Computed values

* Heusler InNi2Zr (Fm-3m, no. 225): PET-MAD-S 1.6 (machine-learned potential) unit-cell volume 246.6 Å³, number of formula units Z 4
* Y2W3O12 (P213): DFT-r2SCAN unit-cell volume (68 atoms) 1514 Å³
* tetragonal AlCuPt2 (P4/mmm, no. 123): DFT-PBEsol unit-cell volume 54.44 Å³, number of formula units Z 1
* monoclinic MgPb2S4Sn (C2/m, no. 12): DFT-PBEsol unit-cell volume 371.1 Å³, number of atoms in the cell 16